DFT results

With DFT (r2SCAN), we obtain for CdZn3Te4 [P-4m2] (+0.8% biaxial strain in the (001) plane) a cell parameter a of 4.425 Å, a lattice parameter c of 12.40 Å, a density of 5.601 g cm⁻³, a mean nearest-neighbour distance of 2.683 Å, a smallest first-neighbour distance of cadmium of 2.816 Å and a longest Cd–neighbour distance in the first coordination sphere of 2.816 Å.